Q: What does PET-MAD-S 1.6+D3(BJ) (machine-learned potential) give for AlNbF₈ [Amm2, #38]?
A: The volume of the unit cell is 264.7 Å³ and the number of formula units Z is 2.